We ran LDA on HgCdC4N4S4 [I-4] and found that its volume of the conventional unit cell is 500.6 Å³ and its number of atoms in the cell is 28.
When NpSe₂Br₂ [No. 2] is calculated with r²SCAN+rVV10, the conventional cell volume (Z = 2) is 310.8 Å³.
We ran PET-MAD-S 1.6 (machine-learned potential) on Y₂AuCu [No. 38] and found that its cell volume is 182.7 Å³ and its number of formula units Z is 2.
We ran GGA-PBE on Ge₄TeSe₃ [No. 160] and found that its volume of the unit cell (hexagonal axes) is 601.9 Å³ and its number of atoms in the cell is 24.
When LaCoPdP₂ [No. 129] is calculated with GGA-PBEsol, the volume of the conventional unit cell (Z = 2) is 157.4 Å³.
When RhCu3Al4 [P4/mmm] is calculated with MACE-MPA-0 (machine-learned potential), the unit cell volume is 105.8 Å³ and the number of formula units Z is 1.
When Li₂SbNbO₆ [No. 146] is calculated with r²SCAN, the cell volume (hexagonal axes, 30 atoms) is 311.8 Å³.
When ReAlSi [No. 72] is calculated with r²SCAN, the volume of the conventional unit cell (Z = 8) is 322.8 Å³ and the volume per atom is 13.45 Å³.
When WIr₅ [No. 38] is calculated with PET-MAD-S 1.6 (machine-learned potential), the unit cell volume (Z = 2) is 174.6 Å³.
When Ta₂RuV₂N₅ [No. 156] is calculated with r²SCAN+SOC, the unit-cell volume (Z = 1) is 98.27 Å³ and the volume per atom is 9.827 Å³.
When PbF₂ [No. 225] is calculated with GGA-PBE, the cell volume V (12 atoms) is 215.3 Å³.
When Pd5InAs [P4/mmm] is calculated with MS-PBEl, the unit cell volume is 112.0 Å³, the number of atoms in the cell is 7 and the volume per atom is 15.99 Å³.
When C₆H₃KN₈O₉ [No. 2] is calculated with r²SCAN+rVV10, the cell volume (54 atoms) is 594.5 Å³ and the volume per atom is 11.01 Å³.
We ran r²SCAN on FeN [P63mc] and found that its unit cell volume (Z = 2) is 44.24 Å³.
We ran r²SCAN on Ni₅Sb₄O₁₅ [No. 147] and found that its volume of the unit cell (Z = 2) is 513.1 Å³.
We ran GGA-PBE on PdSeS [No. 14] (remark: doubtful: it relaxed to a cell whose proportions differ from the given one's by over 8%) and found that its volume of the conventional unit cell is 276.6 Å³ and its number of atoms in the cell is 12.
We ran MS2 on GaAlN₂ [No. 156] and found that its unit cell volume (4 atoms) is 44.59 Å³.
When YIn₃S₆ [No. 146] is calculated with r²SCAN, the volume of the unit cell (hexagonal axes) is 693.9 Å³ and the number of atoms in the cell is 30.
When NaGeI3 [Pm-3m] is calculated with LDA, the volume of the conventional unit cell (Z = 1) is 188.0 Å³.
We ran HSE on LaYSeP [R3m] and found that its cell volume V (hexagonal axes) is 305.5 Å³ and its number of atoms in the cell is 12.
We ran MACE-MPA-0 (machine-learned potential) on SnSe2 [Fd-3m] and found that its unit cell volume is 1341 Å³, its number of formula units Z is 16 and its volume per atom is 27.95 Å³.
We ran r²SCAN on Co4P4Se3S [R3] and found that its volume of the conventional unit cell (hexagonal axes) is 509.6 Å³ and its number of formula units Z is 3.
We ran MACE-MPA-0+D3(BJ) (machine-learned potential) on Ca₂CrSbO₆ [No. 12] and found that its conventional cell volume (20 atoms) is 236.3 Å³ and its volume per atom is 11.81 Å³.
When Ba₂Zn₁₅In₂ [No. 166] is calculated with r²SCAN, the volume of the conventional unit cell (hexagonal axes) is 1046 Å³ and the number of atoms in the cell is 57.
We ran TM on YZrLi₂ [No. 225] and found that its volume of the conventional unit cell (16 atoms) is 345.2 Å³.
When LaNiGa [No. 62] is calculated with r²SCAN, the volume of the conventional unit cell (12 atoms) is 235.0 Å³.
We ran GGA-PBEsol on Ga₃In₃As₂Sb₄ [No. 8] and found that its unit-cell volume (Z = 2) is 705.9 Å³.
When Y₂CoTi₂N₅ [No. 2] is calculated with r²SCAN, the unit cell volume is 226.0 Å³, the number of atoms in the cell is 20 and the volume per atom is 11.30 Å³.
When Cr2Co [Fd-3m] is calculated with HISS, the conventional cell volume is 260.4 Å³ and the number of atoms in the cell is 24.
We ran LDA on GeTa₃C₃Sn [No. 38] and found that its cell volume (16 atoms) is 258.2 Å³ and its volume per atom is 16.14 Å³.
We ran MACE-MPA-0 (machine-learned potential) on RbScHf₂O₆ [No. 123] and found that its cell volume (Z = 1) is 152.0 Å³.
When NbMnB [No. 189] is calculated with r²SCAN, the unit cell volume is 99.18 Å³ and the number of formula units Z is 3.